PBEsol predicts that Ti$_{2}$PtAl$_{3}$ [R$\bar{3}$m, No. 166] has a unit-cell volume (hexagonal axes, 18 atoms) of 277.5 Å³.

r²SCAN gives Re$_{3}$Ge$_{7}$ [Cmcm, No. 63] a volume of the conventional unit cell (40 atoms) of 645.6 Å³ and a volume per atom of 16.14 Å³.